{"compound": "C12H16CdN2O8", "space_group": "C2/m", "method": "r2SCAN+rVV10", "m_h* (∥ c) [m_0]": 2.7, "hole effective mass along b [m_0]": 19}